Task: estimate the r2SCAN+rVV10 result for monoclinic La4N2Te2S in C2/m, #12.
Answer: isochoric specific heat capacity (298 K) 0.235 kJ/(kg K)